Calculated properties

CsV3O(PO4)(P2O7)2 [Cm]
functional: r2SCAN+U
field gradient Vzz (Cs): -7.05 ×10²¹ V/m²
field gradient's asymmetry (Cs): 0.43
quadrupole coupling size (Cs): 0.584 MHz
highest NQR line (Cs): 0.123 MHz

Ba3Y2Cu2PtO10 [C2/m, No. 12], (001) surface plane, top layer a half-occupied layer of O, then O, from the bulk band edges
functional: DFT (r2SCAN)
surface electron affinity: 3.64 eV

Mg4Ag3Bi [R-3m, No. 166]
functional: DFT (r2SCAN)
mean interband ε2 from 800 to 2500 nm: 39

Mn7Pd9 [I4/mmm], neutral Mn vacancy, site 2a at 0 0 0, Mn-rich
functional: DFT (r2SCAN)
unrelaxed formation energy: 2.28 eV
change of net moment: 4.6 μB

orthorhombic perovskite yttrium scandate
functional: hybrid DFT (HSE06)
onset of strong absorption (10 per μm): 6.660 eV
reflectance at 589 nm: 11.22 %
refractive index at 589 nm: 2.007
extinction coefficient at 589 nm: 0.000
refractive index at 193 nm: 2.682
extinction coefficient at 193 nm: 0.027

Zr4TiFe5 [P4/mmm, No. 123]
functional: DFT (r2SCAN)
states at the Fermi level per eV per atom of its element (Zr 4d): 0.44
states at the Fermi level per eV per atom of its element (Ti 3d): 0.68
states at the Fermi level per eV per atom of its element (Fe 3d): 0.94

zinc-blende indium phosphide, Cd at the In position paired with an In vacancy defect (Cd_In–Vac_In)
functional: hybrid DFT (HSE06)
remark: Cd_In–v_In can rearrange into a lower defect
metastable transition level above valence band (-1/-2): 0.91 eV
metastable transition level below conduction band (-1/-2): 0.44 eV
metastable transition level above valence band (-2/-3): 1.08 eV
metastable transition level below conduction band (-2/-3): 0.27 eV

YMg2Rh2 [P4/mbm, No. 127]
functional: DFT (r2SCAN)
field gradient Vzz (Rh): 10.9 ×10²¹ V/m²
field gradient's asymmetry (Rh): 0.82

perovskite neodymium scandate
functional: optB88-vdW
bulk modulus: 167 GPa

V2GaC [P6_3/mmc, No. 194], +3% biaxial strain parallel to (0001), zero out-of-plane strain
functional: optB86b-vdW
density of states within about 0.2 eV of the Fermi level: 0.613 states/eV per atom
energy relative to the unstrained cell: 25.94 meV/atom
mean in-plane stress, positive in tension: 11.07 GPa

CrMn2Zn [P4/mmm, No. 123]
functional: DFT (r2SCAN)
plasma frequency: 4.60 eV
rms Fermi velocity: 4.78 ×10⁵ m/s
resistivity times mean free path: 12.5 ×10⁻¹⁶ Ω m²
lowest plasma frequency: 4.38 eV
highest plasma frequency: 4.71 eV
resistivity times mean free path along best axis: 11.7 ×10⁻¹⁶ Ω m²

La2Rh3InAs4 [P-4m2, No. 115]
functional: DFT (r2SCAN)
states at the Fermi level per eV per atom of its element (As 4p): 0.23

Y3Fe5O12 [Ia-3d]
functional: r2SCAN, with HSE06's ε∞
static dielectric constant: 17.5
lab value: static permittivity 16.3 (garnet, ceramic)

HgMnSeTe [P3m1, No. 156]
functional: PET-OMat-S (machine-learned potential)
remark: not the ground state
bulk modulus: 39 GPa

amorphous Sb23Sn9Te68
functional: r2SCAN+rVV10
remark: a learned potential made the glass; this method failed its lab check; its conductivities tend to be low
Allen-Feldman thermal conductivity at 300 K: 0.167 W/(m K)
thermal diffusivity at 300 K: 0.145 mm²/s

Nd2TiO5 [Pnma]
functional: DFT (r2SCAN)
mean Bader charge (Nd): 2.23 e
mean Bader charge (Ti): 2.27 e
mean Bader charge (O): -1.34 e

ThPd4 [P4/m, No. 83]
functional: Meep, on r2SCAN
wire-grid extinction ratio at 365 nm: 36.0 dB
wire-grid transmittance at 365 nm: 64 %

K3AuPb4 [Pmmn, No. 59]
functional: DFT (r2SCAN)
volume: 38.1 Å³ per atom

bcc Nb (110)/monoclinic Y2Si2O7 (110), lattice match 2
functional: r2SCAN+rVV10
shortest distance across: 2.21 Å
interface dipole: 1.91 eV

Ni2Se3 [R-3m], at 4.5 GPa
functional: r2SCAN+rVV10
calculated band gap: 0.00 eV

C3H4Cl2CuN2S [P2_1/c, No. 14]
functional: r2SCAN+rVV10
field gradient Vzz (Cu): -11.2 ×10²¹ V/m²
field gradient's asymmetry (Cu): 0.11
quadrupole coupling size (Cu): 59.7 MHz
highest NQR line (Cu): 29.9 MHz
field gradient Vzz (S): 15.0 ×10²¹ V/m²
field gradient's asymmetry (S): 0.27

Pm-3m NiAl(111) on I-43d Bi4Ge3O12(110)
functional: r2SCAN+rVV10
shortest distance across: 1.74 Å
interface dipole: 0.167 eV

calcium metagermanate perovskite [Pnma, No. 62]
functional: DFT (r2SCAN)
electronic permittivity by r2SCAN: 4.09

SrBe2N2 [I4/mcm, No. 140]
functional: DFT (r2SCAN)
hole mass (in the ab plane): 1.7 m_e
hole mass (along c): 13 m_e